DFT results

1. Al(111)/Li2CN2(101) interface: r2SCAN+rVV10 (remark: this method failed a lab check: work of separation) work of separation 0.452 J/m²
2. anti-CdCl2-type Cs2O (R-3m), +1.5% biaxial strain parallel to (0001): PBEsol energy relative to the unstrained cell 1.096 meV/atom, mean in-plane stress, positive in tension 0.389 GPa
3. Rb2K3IrO6 (C2/m): r2SCAN electron mass (at 3° from c) 14 m_e, electron mass (along b) 26 m_e
4. GdPdSn (P-62m): BEEF-vdW magnetic moment 2.4 μB per atom
5. RbB2PO6 (Pna21): r2SCAN volume 13 Å³ per atom
6. Mo8Al3B (P422): r2SCAN lowest optical phonon at the zone centre (negative if imaginary) 103.0 cm⁻¹
7. LaMg3Ag2 (C2/m): r2SCAN nearest neighbours (Ag–Ag) 2.69 Å, nearest neighbours (Mg–Ag) 2.70 Å, nearest neighbours (La–Ag) 3.32 Å
8. Ba3Sn2As4 (P2_1/c): HSE06 calculated least direct gap 1.38 eV, calculated band gap with spin-orbit coupling 1.27 eV